First-principles data

We ran EAM (force field) on hcp Re (space group P63/mmc) and found that its cell volume (2 atoms) is 29.42 Å³ and its volume per atom is 14.71 Å³. When Ta$_{2}$RuAu (space group Pmma) is calculated with r2SCAN, the conventional cell volume is 133.4 Å³ and the number of atoms in the cell is 8. We ran r²SCAN+rVV10 on SrCoMoN$_{3}$ (space group P2$_{1}$/c) and found that its volume of the conventional unit cell (24 atoms) is 344.4 Å³. When MgZn2NiO4 (space group Cmmm) is calculated with MACE-MPA-0 (machine-learned potential), the volume of the unit cell (Z = 2) is 159.0 Å³. We ran PBE on CsVP$_{2}$S$_{7}$ (space group C2) and found that its volume of the unit cell (Z = 2) is 608.1 Å³. When Mg4Sn (space group Imma) is calculated with r2SCAN, the volume of the unit cell (Z = 4) is 451.0 Å³. We ran PBE on HfSnS4 (space group I-4m2) and found that its volume of the unit cell is 313.1 Å³ and its number of formula units Z is 2. We ran PBEsol on Sr12Co5FeGa6As6O18 (space group C222) and found that its unit cell volume is 1403 Å³ and its number of atoms in the cell is 96.